Formula, Symmetry, Functional, Remark, Energy change ΔE on losing sulfur as a solid [eV per S atom]
ordered In0.75Ga0.25S, "R3m, No. 160", DFT-r2SCAN, the crystal is unstable, 1.37